DFT results

[B3LYP] Bi3Te2S (space group P-3m1), Ta substituting for Bi (next to 3 Bi), 1 in 18 (remark: doubtful: a missing or small moment may come from starting with too little spin, or none): net spin magnetization integrated over the cell = 0.000 μ_B, largest local magnetic moment (spin contribution) = 0.000 μ_B
[DFT-PBEsol] B20 FeSi, Ir substituting for Fe (IrFe), site fraction 1/16: net spin magnetization integrated over the cell = 1 μ_B, largest local magnetic moment (spin contribution) = 0.120 μ_B
[DFT-PBEsol] CsCuCdSe₂ (space group C2/m), neutral Cu vacancy (VCu), supercell of 30 atoms (remark: doubtful): net spin magnetization integrated over the cell = 0.496 μ_B, largest local magnetic moment (spin contribution) = 0.116 μ_B
[N12] Y₆NiBr₁₀ (space group P1̄), Te substituting for Br (TeBr) (site 4 of 5), site fraction 1/20: net spin magnetization integrated over the cell = 0.983 μ_B, largest local magnetic moment (spin contribution) = 0.130 μ_B
[DFT-HSE06] Cs₂NaTlF₆ (space group Fm3̄m), Si substituting for Tl (SiTl), site fraction 1/4 (remark: doubtful): net spin magnetization integrated over the cell = 0.000 μ_B, largest local magnetic moment (spin contribution) = 0.000 μ_B
[DFT-PBEsol] SrSnF₆ (space group R3̄), neutral F vacancy (VF), supercell of 32 atoms: net spin magnetization integrated over the cell = 1 μ_B
[DFT (LDA)] ZnTe (space group F4̄3m), Pd substituting for Zn (PdZn), site fraction 1/16 (remark: doubtful: the moment doesn't fit the electron count, so bands are partly filled on this k-mesh): net spin magnetization integrated over the cell = 0.879 μ_B, largest local magnetic moment (spin contribution) = 0.287 μ_B
[DFT-PBEsol] YbMnSb2 (space group P4/nmm), neutral Mn-on-Sb antisite (4-fold site), 32-atom cell (remark: doubtful: the moment doesn't fit the electron count, so bands are partly filled on this k-mesh): net spin magnetization integrated over the cell = 3.612 μ_B, largest local magnetic moment (spin contribution) = 3.348 μ_B
[DFT-PBEsol] ordered Mg₀.₂₅Zn₀.₇₅Se (space group I4̄2m), Ag substituting for Zn (AgZn) (site 1 of 2), site fraction 1/12 (remark: doubtful: the k-mesh, or the interpolation on it, may be too coarse): net spin magnetization integrated over the cell = 0.297 μ_B, largest local magnetic moment (spin contribution) = 0.047 μ_B
[DFT-r2SCAN] chalcopyrite CuGaSe₂, Ti substituting for Cu (TiCu), site fraction 1/8 (remark: doubtful: the moment doesn't fit the electron count, so bands are partly filled on this k-mesh): net spin magnetization integrated over the cell = 2.333 μ_B, largest local magnetic moment (spin contribution) = 1.506 μ_B
[rMS-RPBEl] GaAl₅N₅P (space group R3), Ge substituting for Al (GeAl) (site 1 of 3), site fraction 1/10: net spin magnetization integrated over the cell = 0.919 μ_B, largest local magnetic moment (spin contribution) = 0.195 μ_B
[DFT-PBEsol] LaNbO₄ (space group I4₁/a), Ce substituting for La (CeLa), 25% Ce substitution: net spin magnetization integrated over the cell = 1 μ_B, largest local magnetic moment (spin contribution) = 0.893 μ_B
[DFT-PBEsol] MgY₂ZrO₆ (space group P2₁/c), neutral Mg vacancy (VMg), supercell of 40 atoms: net spin magnetization integrated over the cell = 1.997 μ_B, largest local magnetic moment (spin contribution) = 0.249 μ_B
[r2SCAN-L] CaIrO3-type MnGeO₃, neutral Mn vacancy (VMn), supercell of 30 atoms (remark: not the ground state): net spin magnetization integrated over the cell = 23 μ_B, largest local magnetic moment (spin contribution) = 4.335 μ_B
[rVV10] ordered GaSe₀.₂₅S₀.₇₅ (space group C2/m), Pb substituting for Ga (PbGa) (site 4 of 4), site fraction 1/24 (remark: doubtful: the moment doesn't fit the electron count, so bands are partly filled on this k-mesh): net spin magnetization integrated over the cell = 0.746 μ_B, largest local magnetic moment (spin contribution) = 0.098 μ_B
[GAM] CsInVCl₆ (space group P312), neutral Cl vacancy (Vac_Cl), supercell of 27 atoms (remark: not the ground state): net spin magnetization integrated over the cell = 8 μ_B, largest local magnetic moment (spin contribution) = 2.568 μ_B
[r2SCAN+SOC] Bi₄Si₃O₁₂ (space group I4̄3d), Re substituting for Bi (ReBi), site fraction 1/8: net spin magnetization integrated over the cell = 1.953 μ_B, largest local magnetic moment (spin contribution) = 1.729 μ_B, maximum on-site orbital magnetic moment (absolute value) = 0.144 μ_B
[DFT (LDA)] Li₂Ba₂ZrS₅ (space group C2/m), Pt substituting for Li (PtLi), site fraction 1/6: net spin magnetization integrated over the cell = 0.999 μ_B, largest local magnetic moment (spin contribution) = 0.348 μ_B
[DFT-r2SCAN] Fe-langasite Sr₃Fe₃Si₂NbO₁₄, Ge substituting for Si (GeSi), site fraction 1/6 (remark: not the ground state): net spin magnetization integrated over the cell = 45 μ_B, largest local magnetic moment (spin contribution) = 3.893 μ_B
[DFT (LDA)] Cs2Se2O5 (space group P1), Sb substituting for Se (6-fold site), 1 in 6: net spin magnetization integrated over the cell = 1 μ_B, largest local magnetic moment (spin contribution) = 0.244 μ_B
[MS0] CsFeMo₂O₈ (space group P3̄), neutral native Cs interstitial (Csᵢ), supercell of 36 atoms (remark: not the ground state): net spin magnetization integrated over the cell = 14 μ_B, largest local magnetic moment (spin contribution) = 4.021 μ_B
[r2SCANh] LaSe₂ (space group P2₁/c), Bi substituting for Se (BiSe) (next to 1 Se), site fraction 1/16 (remark: doubtful): net spin magnetization integrated over the cell = 0.500 μ_B, largest local magnetic moment (spin contribution) = 0.153 μ_B
[r2SCAN+D3(BJ)-ATM] Ba₄Au₂AsP (space group P2/m), neutral Cu interstitial (Cuᵢ), supercell of 32 atoms (remark: doubtful): net spin magnetization integrated over the cell = 0.214 μ_B, largest local magnetic moment (spin contribution) = 0.008 μ_B
[DFT (LDA)] MgCd₃Se₂Te₂ (space group P3m1), neutral Mg vacancy (VMg) (next to 3 Se and 1 Te), supercell of 48 atoms (remark: doubtful: the moment doesn't fit the electron count, so bands are partly filled on this k-mesh): net spin magnetization integrated over the cell = 1.117 μ_B, largest local magnetic moment (spin contribution) = 0.208 μ_B